Crystal, Method, Remark, Theoretical insulator band gap [eV]
a-Ti0.8P0.2O2.1–Ge interface, dielectric-dependent PBE0, a learned potential made the glass; this method failed its lab check, 5.349
a-Sn0.8Lu0.2O1.9–4H-SiC interface, dielectric-dependent PBE0, a learned potential made the glass, 3.333
amorphous Sr0.9Tb0.1O1.05 on GaN, dielectric-dependent PBE0, a learned potential made the glass; 4f levels left out, 4.159
a-La0.8Be0.2O1.4–4H-SiC interface, dielectric-dependent PBE0, a learned potential made the glass, 5.236